- strontium gold copper silicide SrAuCuSi$_2$ in F222, no. 22: r2SCAN average volume per atom 18.6 Å^3/atom
- orthorhombic silver chromate: vdW-DF2 ΔH$_f$ -1.39 eV per atom; vs lab value: formation enthalpy = -731.74 kJ/mol, or -1.0834 eV/atom (298 K)
- zircon-type ZrSiO$_4$, Nb-for-Zr substitution: r2SCAN with HSE06 band edges number of unpaired electrons (q = +1) 0.00, number of unpaired electrons (q = 0) 1, number of unpaired electrons (q = -1) 0.00
- strontium yttrium iridium oxide Sr$_3$YIrO$_6$ in R-3c, no. 167: HSE06 calculated band gap 3.89 eV
- Ba-Mg-In compound Ba$_6$MgIn$_2$ in C2/m, no. 12: r2SCAN net magnetization 0.21 μB per atom
- La-Ir-Ga compound La$_5$Ir$_3$Ga$_2$ in I2$_1$3, no. 199: r2SCAN wavelength of the reflectance dip 560 nm, minimum reflectance of the dip 46 %
- InSiO$_3$ in P-31m, no. 162, F-for-O substitution: r2SCAN with HSE06 band edges zero-phonon line for hole capture in charge state 0 3.25 eV, relaxation energy E$_{rel}$ (hole capture, initial charge 0) 1.25 eV, mean phonon energy ħω for hole capture at q = 0 40 meV, ΔE$_b$ (classical, nonradiative hole capture, q = 0) 0.80 eV, peak emission energy E$_{em}$ for hole capture at charge 0 (if radiative) 2.00 eV, spectral width of the emission at room temperature (h⁺ capture, initial q = 0) 0.65 eV
- hafnium tungsten titanium carbide HfWTi$_3$C$_5$ in R3m, no. 160: HSE06 DOS near E$_F$ (about ±0.4 eV) 0.174 states/eV per atom
- ZnFe(CO3)2 in P-1: HSE06 maximum absolute local magnetic moment on Fe (atomic-sphere integration) 3.51 μB
- Sr2AuP in Fm-3m: PBEsol (remark: doubtful: two programs disagree under PBEsol) total (electronic + ionic) dielectric constant 42.8
- lead gold sulfide PbAu$_2$S$_4$ in I4$_1$/a, no. 88: r2SCAN ab-plane hole mass 1.0 m0, m$_h$* (∥ c) 3.3 m0
- Pd2Zn in Pnma, neutral Pd vacancy, site 4c at 0.04 0.25 0.22, Pd-rich: r2SCAN formation energy without structural relaxation 1.40 eV, total magnetic moment change ΔM 0.0 μB